crystal & symmetry & functional & remark & result \\
\hline
AgAlSTe & Cc & DFT-PBEsol & - & volume of the unit cell (16 atoms) 398.1 Å³ \\
tetragonal BeCsAs & P4/nmm, No. 129 & r2SCAN+rVV10 & - & cell volume 148.3 Å³; number of formula units Z 2; volume per atom 24.72 Å³ \\
orthorhombic K5ClI4 & Immm, No. 71 & DFT-PBEsol & - & cell volume 808.8 Å³; number of formula units Z 2; volume per atom 40.44 Å³ \\
orthorhombic CoNbP & Pnma, No. 62 & SOGGA11 & - & conventional cell volume (12 atoms) 157.3 Å³ \\
orthorhombic CdBiO2I & Amm2, No. 38 & HSE06+D3 & - & conventional cell volume 208.1 Å³; number of formula units Z 2; volume per atom 20.81 Å³ \\
cubic AuNa3 & Fm-3m, No. 225 & DFT-PBEsol & - & cell volume V (Z = 4) 379.3 Å³; volume per atom 23.71 Å³ \\
diamond-cubic germanium & Fd-3m, No. 227 & DFT-PBEsol & - & cell volume 184.0 Å³; number of atoms in the cell 8 \\
orthorhombic GeTaCSn & Pmm2, No. 25 & DFT-PBE & - & unit-cell volume 79.85 Å³; number of formula units Z 1 \\
Zr2ZnN & R-3m & DFT-r2SCAN & - & conventional cell volume (hexagonal axes, Z = 3) 192.9 Å³; volume per atom 16.07 Å³ \\
rhombohedral zinc silicon nitride & R3m, No. 160 & SevenNet-l3i5+D3(BJ) (machine-learned potential) & - & cell volume V (hexagonal axes, Z = 3) 125.7 Å³ \\
Sc2Ti3Ga4 & P21/c & DFT-r2SCAN & - & unit cell volume 322.2 Å³; number of atoms in the cell 18 \\
La2CoSn & R3m & BEEF-vdW & - & volume of the conventional unit cell (hexagonal axes, Z = 3) 315.0 Å³; volume per atom 26.25 Å³ \\
orthorhombic Al2BaTe2Se2 & Pnc2, No. 30 & MACE-MPA-0+D3(BJ) (machine-learned potential) & - & unit cell volume (Z = 2) 444.3 Å³ \\
rutile vanadium(IV) oxide & P4_2/mnm, No. 136 & DFT-r2SCAN & - & unit cell volume (6 atoms) 58.32 Å³ \\
trigonal SnEuNSb & P3m1, No. 156 & SevenNet-0 (machine-learned potential) & doubtful: it relaxed to a cell whose proportions differ from the given one's by over 8% & cell volume 97.70 Å³; number of atoms in the cell 4 \\
cubic potassium hexafluoronickelate & Fm-3m, No. 225 & DFT-PBE & - & unit cell volume (Z = 4) 566.3 Å³ \\
Zn3B7O13Cl & F-43c & DFT-r2SCAN & - & cell volume V (192 atoms) 1743 Å³; volume per atom 9.080 Å³ \\
tetragonal PdPt6Fe & P4/mmm, No. 123 & DFT-PBEsol & - & unit cell volume 116.6 Å³; number of formula units Z 1; volume per atom 14.57 Å³ \\
B2 TcV & - & revTPSS & - & unit cell volume 26.88 Å³; number of atoms in the cell 2 \\
monoclinic silicon dioxide & C2, No. 5 & DFT-PBE & - & volume of the conventional unit cell 420.1 Å³; number of formula units Z 8 \\
hexagonal Al2CuSi & P6_3/mmc, No. 194 & WC & - & unit cell volume (Z = 2) 122.6 Å³ \\
tetragonal hafnium germanate & I4_1/amd, No. 141 & DFT-HSE06 & - & unit cell volume (24 atoms) 275.2 Å³ \\
monoclinic Al2SSe2 & Cm, No. 8 & SevenNet-0 (machine-learned potential) & - & unit cell volume (Z = 2) 246.6 Å³; volume per atom 24.66 Å³ \\
monoclinic Fe16MgSr16Ba7N32 & Pm, No. 6 & DFT-r2SCAN & - & volume of the conventional unit cell 1346 Å³; number of atoms in the cell 72 \\